Computed values

NiPt3B2 (Pm) | r²SCAN | energy above the convex hull 46 meV atom⁻¹ | cohesive energy (E_coh) 5.93 eV per atom | N(E_F) 0.26 per eV per atom | bare linear specific-heat coefficient γ_b 3.66 mJ/(mol K²) | crystal density 15.08 g/cm3 | E_form (SOC) -0.219 eV per atom
Ba5Zn2 (C2/c) | r²SCAN | energy above the convex hull 41 meV atom⁻¹ | cohesive energy (E_coh) 1.96 eV per atom | N(E_F) 0.90 per eV per atom | bare linear specific-heat coefficient γ_b 14.84 mJ/(mol K²) | crystal density 4.05 g/cm3
Y2Rh2Al (C2/c) | r²SCAN | energy above the convex hull 11 meV atom⁻¹ | cohesive energy (E_coh) 5.47 eV per atom | N(E_F) 0.50 per eV per atom | bare linear specific-heat coefficient γ_b 5.90 mJ/(mol K²) | crystal density 6.76 g/cm3
Ni6Al3Si (P21/m) | r²SCAN | energy above the convex hull 52 meV atom⁻¹ | cohesive energy (E_coh) 4.87 eV per atom | N(E_F) 0.51 per eV per atom | bare linear specific-heat coefficient γ_b 12.0 mJ/(mol K²) | crystal density 6.81 g/cm3
TiFeRuRh (F-43m) | r²SCAN | energy above the convex hull 32 meV atom⁻¹ | cohesive energy (E_coh) 5.78 eV per atom | N(E_F) 0.24 per eV per atom | bare linear specific-heat coefficient γ_b 2.28 mJ/(mol K²) | crystal density 9.19 g/cm3
Sr3MgSn6 (R-3c) | r²SCAN | energy above the convex hull 85 meV atom⁻¹ | cohesive energy (E_coh) 3.16 eV per atom | N(E_F) 0.42 per eV per atom | bare linear specific-heat coefficient γ_b 10.0 mJ/(mol K²) | crystal density 5.44 g/cm3 | E_form (SOC) -0.497 eV per atom
YMg2Rh3 (P-3m1) | r²SCAN | energy above the convex hull 8 meV atom⁻¹ | cohesive energy (E_coh) 4.60 eV per atom | N(E_F) 0.48 per eV per atom | bare linear specific-heat coefficient γ_b 6.78 mJ/(mol K²) | crystal density 7.48 g/cm3
CaLa2Au2 (P4/mbm) | r²SCAN | energy above the convex hull 6 meV atom⁻¹ | cohesive energy (E_coh) 4.10 eV per atom | N(E_F) 1.21 per eV per atom | bare linear specific-heat coefficient γ_b 14.20 mJ/(mol K²) | crystal density 8.16 g/cm3 | E_form (SOC) -0.763 eV per atom
YRh2Ga2 (P4/nmm) | r²SCAN | energy above the convex hull 10 meV atom⁻¹ | cohesive energy (E_coh) 5.01 eV per atom | N(E_F) 0.46 per eV per atom | bare linear specific-heat coefficient γ_b 5.40 mJ/(mol K²) | crystal density 8.13 g/cm3
ZrPtGa (P-62c) | r²SCAN | energy above the convex hull 0.0 meV atom⁻¹ | cohesive energy (E_coh) 5.82 eV per atom | N(E_F) 0.36 per eV per atom | bare linear specific-heat coefficient γ_b 2.55 mJ/(mol K²) | crystal density 11.23 g/cm3 | E_form (SOC) -1.079 eV per atom
LaPdBi2 (P4/nmm) | r²SCAN+rVV10 | energy above the convex hull 4 meV atom⁻¹ | cohesive energy (E_coh) 4.26 eV per atom | N(E_F) 0.67 per eV per atom | bare linear specific-heat coefficient γ_b 6.36 mJ/(mol K²) | crystal density 10.17 g/cm3 | E_form (SOC) -0.809 eV per atom
Ba2SrInO (P4/mmm) | r²SCAN+rVV10 | energy above the convex hull 31 meV atom⁻¹ | cohesive energy (E_coh) 3.83 eV per atom | N(E_F) 0.36 per eV per atom | bare linear specific-heat coefficient γ_b 4.25 mJ/(mol K²) | crystal density 5.26 g/cm3